Compound, Symmetry, Method, Conventional cell volume [Å³], Number of atoms in the cell
Ti5Ge, Cmmm, r2SCAN+D3(BJ)-ATM+SOC, 194.6, 12